Calculated properties

DFT-r2SCAN gives the neutral point defect v_{N} in Ti7HfN8 (Fm-3m) (8c site (0.25, 0.25, 0.25), under N-rich conditions) a unrelaxed formation energy of 3.20 eV and a change of net moment of 0.0 μB. As measured, TiO (cubic, Fm-3m) has a density of 4.95 g/cm³ (298 K). As measured, TiO (phase not stated) has a cohesive energy of 6.44 eV per atom. DFT-r2SCAN predicts that TiO (P-62m) has a density of 5.17 g/cm³, an energy above competing phases of -70 meV/atom, a cohesive energy of 6.57 eV/atom and a states at Fermi level of 0.09 per eV per atom. r2SCAN with HSE06 band edges gives the point defect B_{O} in α-Al2O3 (remark: further charges may be stable) a transition level above valence band (+3/+2) of 3.50 eV, a transition level below conduction band (+3/+2) of 4.60 eV, a transition level above valence band (+2/+1) of 4.44 eV, a transition level below conduction band (+2/+1) of 3.65 eV, a transition level above valence band (+1/0) of 4.61 eV and a transition level below conduction band (+1/0) of 3.48 eV. GAM gives AlLuZnTe4 (I-4) a calculated band gap of 1.84 eV. PET-OMat-S (machine-learned potential) predicts that In2NiSc3 (P4/mmm) has a lowest optical phonon at the zone centre (negative if imaginary) of 72.24 cm⁻¹. r2SCAN with HSE06 band edges gives the point defect O_{i} in orthorhombic InLaO3 (Pnma) a zero phonon line (electron capture at charge -1) of 2.30 eV, a relaxation energy (electron capture at charge -1) of 1.80 eV, a mean phonon energy (electron capture at charge -1) of 52 meV, a lower bound on the Huang Rhys factor (electron capture at charge -1) of 34.5 and a classical barrier to nonradiative capture (electron capture at charge -1) of 0.03 eV. r2SCAN+rVV10 gives Fe substituting for Co in CoHfF6 (Fm-3m) (1 in 4) a net spin moment of the cell of 13 μB and a largest spin moment on one atom of 3.849 μB. r2SCAN+rVV10 gives K2NaSbCl6 (P21/c) a mean electron mass of 1.20 m_e. DFT-r2SCAN predicts that AlBaBO4 (Cm) has a quadrupole coupling size (Al) of 0.899 MHz, a highest NQR line (Al) of 0.250 MHz, a field gradient Vzz (B) of 0.057 ×10²¹ V/m², a field gradient's asymmetry (B) of 0.39, a quadrupole coupling size (B) of 0.056 MHz and a highest NQR line (B) of 0.029 MHz. r2SCAN+rVV10 with HSE06 band edges predicts that Se on Te's site in SrCaTeSe (R3m) (in the growth that favours it most) has a formation energy with Fermi level at valence band top (charge 0) of 0.02 eV. r2SCAN + SOC gives free carriers (electrons) in GaSiTe3 (P-31m) (remark: The undoped crystal's own electrons and holes change the coefficient by 10 μV/K or more up to 10¹⁸ per cm³ at 300 K, up to 10¹⁹ at 600 K and up to 10²⁰ at 900 K, and the second set's often at heavier doping and lower temperature too. Those values hang on the gap, and on giving electrons and holes the same relaxation time. r2SCAN usually makes a gap too narrow. HSE06 gives these bands a gap of 0.42 eV) a Seebeck coefficient at 600 K (doping 1e+18 per cm³) of -68 μV/K, a Seebeck coefficient at 600 K (doping 1e+19 per cm³) of -178 μV/K, a Seebeck coefficient at 600 K (doping 1e+20 per cm³) of -186 μV/K and a Seebeck coefficient at 600 K (doping 1e+21 per cm³) of -56 μV/K. r2SCAN+rVV10 predicts that KLiUSe3 (P21/m) has an electrons per atom (filled shells, K 3p) of 6.0, a band centre from the Fermi level (filled shells, K 3p) of -14.35 eV, an electrons per atom (filled shells, U 6d) of 2.4, an electrons per atom (filled shells, U 5f) of 2.9, a band centre from the Fermi level (filled shells, U 5f) of -1.17 eV and an electrons per atom (filled shells, Se 4p) of 4.7.